Computed values

When hexagonal Rh6MgP4 in P-6m2 is calculated with r²SCAN, the ω_p (E ∥ a) is 2.6 eV and the c-axis plasma frequency is 2.5 eV. We ran PBEsol + SOC on hexagonal SnZrScC in P63mc and found that its ω_p (E ∥ a) is 4.4 eV and its c-axis plasma frequency is 1.0 eV. We ran r²SCAN on tetragonal Ni2ZrSi2 in I4/mmm and found that its ω_p (E ∥ a) is 4.7 eV and its c-axis plasma frequency is 6.5 eV. When CsCl-type RuHf is calculated with r²SCAN, the intraband plasma frequency Ω_p is 4.2 eV, the RMS Fermi speed is 0.82 ×10⁶ m/s, the density of states at the Fermi level for both spins is 0.17 per eV per atom, the electron-phonon coupling parameter λ_ep is 0.11, the λ_tr is 0.10 and the phonon energy at which the cumulative transport electron-phonon coupling reaches half its total is 21 meV.